According to CHGNet 0.3.0 (machine-learned potential), InNiTlF6 (space group P312, #149) has a unit cell volume of 162.0 Å³, a number of atoms in the cell of 9 and a volume per atom of 18.00 Å³.

At the PBEsol level, AgTbTe2 (space group P-421m, #113) (remark: not the ground state) shows a unit cell volume (8 atoms) of 227.2 Å³.

At the PET-OMat-S (machine-learned potential) level, Hf4O5 (space group I4/m) shows a unit cell volume of 214.4 Å³ and a number of atoms in the cell of 18.

At the PET-OMat-S (machine-learned potential) level, MoTi2Sb (space group P4/mmm, #123) shows a unit cell volume of 69.74 Å³ and a number of formula units Z of 1.

According to PBEsol, SnPb2Mg2S5 (space group R-3m, #166) has a unit cell volume (hexagonal axes, Z = 3) of 659.1 Å³ and a volume per atom of 21.97 Å³.

According to PET-OMat-S (machine-learned potential), ε-SnAg3 (space group Pmmn, #59) has a unit cell volume of 155.7 Å³ and a number of atoms in the cell of 8.

According to r2SCAN+U, BiLaO3 (space group C2/m, #12) has a unit cell volume of 1442 Å³ and a number of formula units Z of 16.

At the MACE-MPA-0 (machine-learned potential) level, hcp vanadium metal shows a unit cell volume (2 atoms) of 27.28 Å³.